Compound & Symmetry & System & Theory & Result \\
\hline
CdGa2O4 & P-42m & +2.4% biaxial strain in the (001) plane & DFT-r2SCAN & lowest optical phonon at the zone centre (negative if imaginary) 91.24 cm⁻¹; mean electronic relative permittivity 3.579; long-wavelength refractive index (mean over directions) 1.892 \\
Ba2N2F & C2/c, monoclinic & 300 K & DFT-r2SCAN & cubic forces at classical thermal displacements percent of harmonic 20; four phonon percent of heat carrying phonons scattering 20 \\